Computed values

We ran r²SCAN on rhombohedral AlRu3Sc4 [#166] and found that its optical absorption per unit volume of a small spherical particle in water between 400 and 700 nm is 15 μm²/μm³ and its optical absorption per unit volume of a small spherical particle in water between 700 and 1350 nm is 6.2 μm²/μm³.